Computed values

Task: estimate the r2SCAN result for Sc2MgAu2 (space group P4/mbm).
Answer: volume-normalized absorption cross section of a small nanosphere in water (400–700 nm) 25 μm²/μm³ and volume-normalized absorption cross section of a small nanosphere in water (700–1350 nm) 5.7 μm²/μm³